Calculated properties

r2SCAN gives PtZnSn (space group Pnma) a states at the Fermi level per eV per atom of its element (Pt 5d) of 0.22, a states at the Fermi level per eV per atom of its element (Zn 3d) of 0.009, a states at the Fermi level per eV per atom of its element (Sn 5s) of 0.075 and a states at the Fermi level per eV per atom of its element (Sn 5p) of 0.46.
r2SCAN predicts that ReEr2C2 (space group Pnma, No. 62) has a nearest neighbours (Re–C) of 1.91 Å and a nearest neighbours (Er–C) of 2.46 Å.